r2SCAN+U run on hexagonal SnCrO2 in P6_3/mmc, #194, 600 K finished: frequency below which phonons contribute 50% of κL = 129 cm-1, frequency below which phonons contribute 90% of κL = 300 cm-1
r2SCAN+U run on monoclinic Co2AsO4Cl in P2_1/m, #11, 300 K finished: frequency below which phonons contribute 50% of κL = 55 cm-1, frequency below which phonons contribute 90% of κL = 150 cm-1
r²SCAN run on La4N2S3 in Pnnm, at 300 K finished: frequency below which phonons contribute 50% of κL = 50 cm-1, frequency below which phonons contribute 90% of κL = 138 cm-1
r²SCAN run on cubic RhNbGe in F-43m, #216, 600 K finished: frequency below which phonons contribute 50% of κL = 105 cm-1, frequency below which phonons contribute 90% of κL = 183 cm-1
r²SCAN run on hexagonal Al7C3N3 in P6_3mc, #186, 600 K finished: frequency below which phonons contribute 50% of κL = 163 cm-1, frequency below which phonons contribute 90% of κL = 365 cm-1
r2SCAN+rVV10 run on monoclinic AlLiP2S6 in C2/c, #15, 300 K finished: frequency below which phonons contribute 50% of κL = 54 cm-1, frequency below which phonons contribute 90% of κL = 121 cm-1
r2SCAN+rVV10 run on Sr3AlSb3 in Cmce, at 300 K finished: frequency below which phonons contribute 50% of κL = 31 cm-1, frequency below which phonons contribute 90% of κL = 82 cm-1
r²SCAN run on Ta2FePtSn2 in I-42d, at 300 K finished: frequency below which phonons contribute 50% of κL = 56 cm-1, frequency below which phonons contribute 90% of κL = 125 cm-1
r2SCAN+U run on rhombohedral U3MnK2O11 in R-3c, #167, 300 K finished: frequency below which phonons contribute 50% of κL = 53 cm-1, frequency below which phonons contribute 90% of κL = 427 cm-1
r2SCAN+rVV10 run on SrLaAsTe in R3m, at 300 K finished: frequency below which phonons contribute 50% of κL = 61 cm-1, frequency below which phonons contribute 90% of κL = 102 cm-1
r2SCAN+U run on orthorhombic Mn2ErO5 in Pbam, #55, 600 K finished: frequency below which phonons contribute 50% of κL = 64 cm-1, frequency below which phonons contribute 90% of κL = 240 cm-1
r²SCAN run on Li3AuS2 in Ibam, at 300 K finished: frequency below which phonons contribute 50% of κL = 33 cm-1, frequency below which phonons contribute 90% of κL = 165 cm-1
r2SCAN+U run on cubic Fe4MnZnO8 in F-43m, #216, 600 K finished: frequency below which phonons contribute 50% of κL = 59 cm-1, frequency below which phonons contribute 90% of κL = 155 cm-1
r2SCAN+rVV10 run on monoclinic SnPd2O6 in C2/m, #12, 600 K finished: frequency below which phonons contribute 50% of κL = 115 cm-1, frequency below which phonons contribute 90% of κL = 239 cm-1
r²SCAN run on Tm(SeO3)Cl in Pnma, at 300 K finished: frequency below which phonons contribute 50% of κL = 45 cm-1, frequency below which phonons contribute 90% of κL = 142 cm-1
r²SCAN run on orthorhombic barium pentafluoroaluminate in P2_12_12_1, #19, 300 K finished: frequency below which phonons contribute 50% of κL = 46 cm-1, frequency below which phonons contribute 90% of κL = 299 cm-1
r2SCAN+rVV10 run on Sn2TeSe3 in Pm, at 600 K finished: frequency below which phonons contribute 50% of κL = 42 cm-1, frequency below which phonons contribute 90% of κL = 90 cm-1
r²SCAN run on spinel CdLu2S4, 300 K finished: frequency below which phonons contribute 50% of κL = 28 cm-1, frequency below which phonons contribute 90% of κL = 85 cm-1
r2SCAN+rVV10 run on orthorhombic PtRb2Se2 in Immm, #71, 300 K finished: frequency below which phonons contribute 50% of κL = 41 cm-1, frequency below which phonons contribute 90% of κL = 93 cm-1
r²SCAN run on monoclinic Ca2TeO5 in C2/c, #15, 300 K finished: frequency below which phonons contribute 50% of κL = 68 cm-1, frequency below which phonons contribute 90% of κL = 242 cm-1
r²SCAN run on hexagonal GaInS3 in P6_1, #169, 300 K finished: frequency below which phonons contribute 50% of κL = 26 cm-1, frequency below which phonons contribute 90% of κL = 50 cm-1
r2SCAN+U run on SrFeRuO6 in P312, at 600 K finished: frequency below which phonons contribute 50% of κL = 74 cm-1, frequency below which phonons contribute 90% of κL = 229 cm-1
r2SCAN+rVV10 run on monoclinic SnBa2Se2S2 in P2_1/m, #11, 300 K finished: frequency below which phonons contribute 50% of κL = 27 cm-1, frequency below which phonons contribute 90% of κL = 162 cm-1
r²SCAN run on monoclinic PdLaKO3 in C2/m, #12, 300 K finished: frequency below which phonons contribute 50% of κL = 51 cm-1, frequency below which phonons contribute 90% of κL = 188 cm-1